compound & space group & theory & electron effective mass in the ab plane [m_e] & electron mass parallel to the c-axis [m_e] \\
\hline
HfO8W2 & P-3m1 & r2SCAN+rVV10 & 0.68 & 4.6 \\